formula & symmetry & case & functional & remark & result \\
\hline
Na$_{2}$Ga$_{2}$GeO$_{6}$ & C2/m, #12 & Na-site vacancy (V$_\text{Na}$) & r²SCAN with HSE06 band edges & further charges may be stable & zero-phonon line for electron capture in charge state 0 3.88 eV; E$_{rel}$ (e⁻ capture at q = 0) 1.33 eV; avg. phonon energy (e⁻ capture at q = 0) 61 meV; lower limit on the Huang–Rhys factor for electron capture by a center of charge 0 21.8; classical ΔE$_{b}$ for nonradiative electron capture at charge 0 1.23 eV; luminescence peak if a centre of charge 0 captures an electron radiatively 2.56 eV \\
BiInS$_{3}$ & Pnma, #62 & antisite Bi on the In sublattice (Bi$_\text{In}$) & r²SCAN+rVV10 with HSE06 band edges & further charges may be stable & zero-phonon line for electron capture in charge state +1 1.59 eV; E$_{rel}$ (e⁻ capture at q = +1) 0.26 eV; avg. phonon energy (e⁻ capture at q = +1) 32 meV; lower limit on the Huang–Rhys factor for electron capture by a center of charge +1 8.3; classical ΔE$_{b}$ for nonradiative electron capture at charge +1 1.68 eV; luminescence peak if a centre of charge +1 captures an electron radiatively 1.32 eV \\
tetragonal BaTiO$_{3}$ & P4mm, #99 & Ru substitutional on Ba (Ru$_\text{Ba}$) & DD-RSH-CAM & further charges may be stable; By its imaginary polar vibration the perfect crystal would distort at 0 K, and these numbers are for the undistorted form & zero-phonon line for hole capture in charge state 0 2.80 eV; reorganization energy for hole capture by the q = 0 defect 1.00 eV; ⟨ħω⟩ (h⁺ capture, initial q = 0) 67 meV; lower bound on the HR factor for hole capture at charge 0 14.8; classical barrier ΔE$_{b}$ for non-radiative hole capture in the 0 charge state 0.81 eV; vertical emission energy for radiative hole capture by the 0 state 1.80 eV \\
scheelite-type LuVO4 & I41/a & Lu on V's site & r²SCAN with HSE06 band edges & - & zero-phonon line for electron capture in charge state -1 2.54 eV; E$_{rel}$ (e⁻ capture at q = -1) 0.96 eV; avg. phonon energy (e⁻ capture at q = -1) 56 meV; lower limit on the Huang–Rhys factor for electron capture by a center of charge -1 17.4; classical ΔE$_{b}$ for nonradiative electron capture at charge -1 0.64 eV; luminescence peak if a centre of charge -1 captures an electron radiatively 1.57 eV \\
Ag2Ga2SeS3 & C2 & interstitial H & r²SCAN with HSE06 band edges & - & zero-phonon line for hole capture in charge state -1 1.28 eV; reorganization energy for hole capture by the q = -1 defect 0.64 eV; ⟨ħω⟩ (h⁺ capture, initial q = -1) 69 meV; classical barrier ΔE$_{b}$ for non-radiative hole capture in the -1 charge state 0.16 eV; vertical emission energy for radiative hole capture by the -1 state 0.64 eV; luminescence band width at 300 K for capture of a hole by the defect with charge -1 0.53 eV \\
Sr$_{2}$InNbO$_{6}$ & P2$_{1}$/c, #14 & Li substitutional on Sr (Li$_\text{Sr}$) & r²SCAN with HSE06 band edges & - & zero-phonon line for electron capture in charge state 0 4.38 eV; E$_{rel}$ (e⁻ capture at q = 0) 1.18 eV; avg. phonon energy (e⁻ capture at q = 0) 48 meV; lower limit on the Huang–Rhys factor for electron capture by a center of charge 0 24.6; classical ΔE$_{b}$ for nonradiative electron capture at charge 0 2.16 eV; luminescence peak if a centre of charge 0 captures an electron radiatively 3.20 eV \\
Y$_{4}$Al$_{2}$O$_{9}$ & P2$_{1}$/c, #14 & Al-site vacancy (V$_\text{Al}$), Wyckoff position 4e at (0.22, 0.18, 0.63) & r²SCAN with HSE06 band edges & further charges may be stable & zero-phonon line for electron capture in charge state 0 3.54 eV; E$_{rel}$ (e⁻ capture at q = 0) 1.86 eV; avg. phonon energy (e⁻ capture at q = 0) 75 meV; classical ΔE$_{b}$ for nonradiative electron capture at charge 0 0.38 eV; luminescence peak if a centre of charge 0 captures an electron radiatively 1.68 eV; emission FWHM at 300 K for electron capture in charge state 0 0.93 eV \\
Zr$_{2}$Se$_{3}$S & Pmn2$_{1}$, #31 & S-site vacancy (V$_\text{S}$) & r²SCAN+rVV10 with HSE06 band edges & further charges may be stable & zero-phonon line for hole capture in charge state +1 0.85 eV; reorganization energy for hole capture by the q = +1 defect 0.18 eV; vertical emission energy for radiative hole capture by the +1 state 0.67 eV; luminescence band width at 300 K for capture of a hole by the defect with charge +1 0.23 eV \\